Task: estimate the r2SCAN+rVV10 result for Gd(NH2)F2 in P21/m.
Answer: cell volume V 119.2 Å³ and number of atoms in the cell 12

Q: What does r2SCAN+rVV10 give for CuAlGeSe₄ in I4̄?
A: The cell volume V is 321.2 Å³ and the number of atoms in the cell is 14.

Task: estimate the HSE06 result for BaHfSiO₅ in C2/c.
Answer: conventional cell volume 455.7 Å³ and number of atoms in the cell 32

Q: What does r²SCAN give for Lu₂Mo₃O₁₂ in Pbcn?
A: The unit-cell volume (Z = 4) is 1356 Å³.

Task: estimate the r2SCAN+U+rVV10 result for NaFe₂(SO₃)₂(OH)·H₂O in P1̄.
Answer: unit cell volume 358.4 Å³ and number of atoms in the cell 32

Task: estimate the HSE06 result for Rb₂HOCl in P2₁/m.
Answer: volume of the conventional unit cell (Z = 2) 249.8 Å³ and volume per atom 24.98 Å³

Task: estimate the r²SCAN result for LiFe2SbO6 in Pmn21.
Answer: unit cell volume (20 atoms) 213.2 Å³

Q: What does r2SCAN+rVV10 give for TiSn₂S₆ in P3̄1m?
A: The unit cell volume is 199.2 Å³ and the number of atoms in the cell is 9.

Q: What does r2SCAN+rVV10 give for La₂Ge₂Te in R3̄m?
A: The unit-cell volume (hexagonal axes) is 418.2 Å³ and the number of atoms in the cell is 15.

Task: estimate the LDA result for CaPbF₄ in P4/mmm.
Answer: volume of the unit cell 86.44 Å³ and number of atoms in the cell 6

Task: estimate the r2SCAN+rVV10 result for TiBr₃ in P6₃/mcm.
Answer: conventional cell volume 456.3 Å³ and number of formula units Z 4

Task: estimate the r²SCAN result for Bi₂MgTeO₆ in R3̄.
Answer: unit cell volume (hexagonal axes, Z = 3) 437.1 Å³

Q: What does r²SCAN give for ZrFeAs2 in P4/nmm?
A: The unit cell volume (Z = 2) is 135.1 Å³.

Task: estimate the PBEsol result for Ra₃SrO₄ in Cmmm.
Answer: volume of the conventional unit cell 340.9 Å³ and number of atoms in the cell 16

Q: What does PBE give for Ti₃SiO₈ in Cmmm?
A: The unit cell volume is 240.2 Å³ and the number of formula units Z is 2.

Q: What does LDA give for Sn₃Pb₃Si₄Ge₂ in Cm?
A: The cell volume V is 647.4 Å³ and the number of formula units Z is 2.

Task: estimate the PBEsol result for CuAlSSe in Ama2.
Answer: unit cell volume 630.0 Å³ and number of formula units Z 8

Q: What does r²SCAN give for Li₃Rh₂Bi₂ in R3̄m?
A: The cell volume (hexagonal axes, Z = 3) is 369.0 Å³.

Q: What does r²SCAN give for Al(OH)F₂ in P1?
A: The unit cell volume is 175.0 Å³ and the number of atoms in the cell is 20.

Q: What does r2SCAN+D3 give for NbAs₂S₂ in P3̄m1?
A: The unit cell volume (Z = 1) is 105.7 Å³.

Task: estimate the r²SCAN result for In₃Ga₂ in P4/mbm.
Answer: conventional cell volume 233.7 Å³ and number of formula units Z 2

Q: What does r²SCAN give for YRhAs in P2₁/m?
A: The cell volume (Z = 6) is 331.9 Å³.

Q: What does PET-OMat-S (machine-learned potential) give for ScAl in Fd3̄m?
A: The cell volume (Z = 8) is 314.0 Å³.

Q: What does PET-OMat-S (machine-learned potential) give for Li6OTe2 in P-3m1?
A: The cell volume V is 148.7 Å³ and the number of atoms in the cell is 9.

Task: estimate the HSE06 result for C15 LaCo₂.
Answer: volume of the conventional unit cell 435.9 Å³ and number of formula units Z 8

Q: What does PBEsol give for NaAu₂ in Fd3̄m (remark: doubtful)?
A: The conventional cell volume is 474.1 Å³ and the number of atoms in the cell is 24.

Q: What does r²SCAN give for Ca₂Ag in P6̄2m?
A: The unit cell volume (Z = 3) is 275.1 Å³.

Q: What does PBEsol give for CaB6 in Pm-3m?
A: The conventional cell volume (Z = 1) is 70.42 Å³.

Q: What does r²SCAN give for matlockite-type BaClF in P4/nmm?
A: The unit-cell volume is 140.5 Å³ and the number of atoms in the cell is 6.

Q: What does LDA give for triphylite (LiFePO₄) (remark: not the ground state)?
A: The unit-cell volume is 271.8 Å³ and the number of atoms in the cell is 28.

Task: estimate the PBEsol result for MnFe₃Co₃Ni in P4mm.
Answer: unit cell volume 89.06 Å³ and number of atoms in the cell 8

Q: What does HSE06 give for Ag₂HgGeS₂Te₂ in C2?
A: The unit cell volume is 437.3 Å³ and the number of formula units Z is 2.